Formula & Symmetry & System & Functional & Lowest optical phonon at the zone centre (negative if imaginary) [cm⁻¹] \\
\hline
hexagonal diamond Si & P63/mmc & +4.5% shear strain between [1-100] and [0001] & HSE06 hybrid DFT & 107.7 \\